DFT results

crystal	space group	case	method	result	experiment
MgHgSi2P4	I-4	-	AFQMC on cohesion (with the RPA's size correction)	cohesive energy from auxiliary-field quantum Monte Carlo 3.55 eV per atom; correlation share of E_coh 48 %	-
HfVSe3Te	Cm, #8	nanosheet, 2L	rVV10	cleavage energy Ecl 0.41 J m⁻²	-
Cu2HfTe3	C2/m, #12	Te monovacancy (V_Te), Wyckoff site 4i, x = 0.42, y = 0, z = 0.64	r2SCAN with HSE06 band edges	E_ZPL (electron capture, initial charge +1) 0.37 eV; Franck–Condon shift for electron capture at charge +1 0.79 eV	-
PbFCl-type praseodymium oxide chloride	-	p-type carriers	HSE06	Seebeck coefficient α for a doping density of 1e+18/cm³ at 900 K 870 μV K⁻¹; Seebeck coefficient α for a doping density of 1e+19/cm³ at 900 K 671 μV K⁻¹; Seebeck coefficient α for a doping density of 1e+20/cm³ at 900 K 473 μV K⁻¹; Seebeck coefficient α for a doping density of 1e+21/cm³ at 900 K 275 μV K⁻¹	-
PdMg	R-3m, #166	-	PBEsol	lattice constant a 4.447 Å; lattice constant c 5.439 Å; D_calc 6.993 g/cm3; ⟨dNN⟩ 2.719 Å; average distance d_avg from Mg to the 8 nearest atoms 2.722 Å	-
Rb3Li2NpCl9	P-3m1, #164	-	r2SCAN+U	electric field gradient Vzz at Li 0.108 ×10²¹ V/m²; EFG asymmetry parameter η at the Li site 0.00; absolute value of eQV_zz/h at the lithium nucleus 0.104 MHz; Li NQR frequency ν_NQR (highest line) 0.052 MHz	-
Na2LiUBr6	P21/c	-	r2SCAN+U	U atomic magnetic moment μ(U) 2.78 μB	-
SrAu3	R-3m	-	HSE06	E_form -0.50 eV per atom	-
Ti6MnGe	P-4m2, #115	-	r2SCAN	max. atomic moment 3.33 μB; volume magnetization μ0M 0.04 T; absolute value of the spin polarization at EF 2 %; energy gain of the FM state over the most stable alternative spin configuration -6 meV per magnetic atom	-
BaPtS3	P63/mmc, #194	-	HSE06	calculated Eg (direct) 1.89 eV; calculated band gap with SOC 1.60 eV; calculated min. direct gap (incl. SOC) 1.78 eV	-
NiSi2(111)/Er2O2Se(0001) stack	-	-	r2SCAN+rVV10	smallest cross-interface atomic separation 1.80 Å; interface dipole potential step ΔV 2.52 eV	-
rutile tin(IV) oxide	P42/mnm, #136	-	r2SCAN	isotropic average of the static dielectric tensor 11.0; average polar optical phonon (POP) energy 71 meV; mean phonon energy 48 meV	static permittivity 14 (cassiterite, natural mineral grains)
AgCu2AsTe4	I-42m, #121	-	r2SCAN+rVV10	average atomic basin volume of silver from Bader analysis 24.5 Å3; average atomic basin volume of copper from Bader analysis 16.7 Å3; average atomic basin volume of arsenic from Bader analysis 24.4 Å3; average atomic basin volume of tellurium from Bader analysis 34.5 Å3	-
BiSnGeO5	P1, #1	-	r2SCAN+rVV10	E_form -1.67 eV per atom	-
Co2Pd2Zn3	I4/mmm, #139	-	r2SCAN	E_form -0.33 eV per atom	-
Zn2BeO3	Imm2	-	r2SCAN	effective e33 along the optimum direction 0.82 C/m2; largest longitudinal piezoelectric modulus d 4.0 pC/N; largest shear piezoelectric strain coefficient 7.9 pC/N; magnitude of the hydrostatic piezoelectric coefficient dh 0.3 pC/N; effective g33 along the optimum direction 52.1 mV m/N; largest squared electromechanical coupling coefficient for thickness vibration 2.8 %	-
CoPt2	I4/mmm, #139	-	LDA (VWN)	mean density of states in a window of roughly ±0.2 eV centred on EF 1.013 states/eV per atom; mean Fermi velocity ⟨vF⟩ 4.081 10⁵ m/s; spin polarization P close to the Fermi level -40.38 %; highest spin moment of any atom 1.909 μB	-
Ba2PdGa	R3m, #160	-	r2SCAN+rVV10	mean atomic volume 38.1 Å³ per atom	-
RbAgAu2S2	C2/m, #12	-	r2SCAN+rVV10	Rb 4p electron count per atom (filled states) 6.0; mean energy of the filled rubidium 4p states measured from the valence band edge -11.38 eV; Ag 4d electron count per atom (filled states) 9.8; mean energy of the filled silver 4d states measured from the valence band edge -4.13 eV; Au 5d electron count per atom (filled states) 9.6; mean energy of the filled gold 5d states measured from the valence band edge -3.90 eV	-
RbNa2Tl3I6	C2/m, #12	-	r2SCAN+rVV10	mean energy of the filled iodine 5p states measured from the valence band edge -1.44 eV	-
HfAsS	Immm, #71	-	PBEsol + spin-orbit coupling	room-temperature resistivity 81.0 μΩ-cm	-
Sn4S3Se3Te2	Pm	-	rev-vdW-DF2	E_form -0.31 eV per atom	-
VPd2Au	Pmmm, #47	-	r2SCAN	net spin moment 0.00 μB/atom	-
Pt3Cu2Au	Fddd	-	r2SCAN	Pt 5d electron count per atom (filled states) 9.1; band center ε_5d − EF of occupied Pt states -3.29 eV; Cu 3d electron count per atom (filled states) 9.8; band center ε_3d − EF of occupied Cu states -2.29 eV; Au 5d electron count per atom (filled states) 9.7; band center ε_5d − EF of occupied Au states -4.55 eV	-
KBr2F	P4/mmm, #123	-	r2SCAN+rVV10	CBM effective mass 0.43 m_0	-
Ge2Te3	R-3, #148	-	HSE06	calculated energy band gap 1.76 eV	-
CrTiWO6	P42nm, #102	-	r2SCAN+U	effective DOS Nv (T = 300 K) 9e+20 cm⁻³; VB1–VB2 splitting in the spin channel of the VBM 0.00 eV; depth of the opposite-spin valence-band top below the VBM 1.28 eV	-
KAg3ZrS4	P-43m, #215	-	r2SCAN+rVV10 shifted to the HSE06 gap	direct absorption coefficient at 589 nm 0.00 per μm; ideal solar conversion efficiency of a 0.5 micron thick PV cell without phonon-assisted absorption 2.5 %	-
ThHTeI	R3m, #160	-	r2SCAN+rVV10	me* in the ab plane 1.0 m_0; effective mass of electrons along the crystallographic c axis 1.6 m_0	-
tungstia	P-421m, #113	-	r2SCAN	E_form -2.30 eV per atom	WO3 (P21/c): formation enthalpy -838.6 kJ/mol (298 K)
Pd7B3	P63mc, #186	interstitial Br atom (Br_i)	r2SCAN	change in cell volume induced by one extra bromine atom 77.2 Å3; change in total magnetic moment of the cell on adding one Br atom 0.00 μB	-
Ba2GeBiAs	P21/m	-	r2SCAN+rVV10	total solar absorptance of an opaque surface 63 %; fraction of daylight transmitted by a 10-nm-thick film 43 %; width of the hyperbolic region 0.00 eV; absorptive part ε2 of the interband dielectric function averaged from 800 to 2500 nm 11	-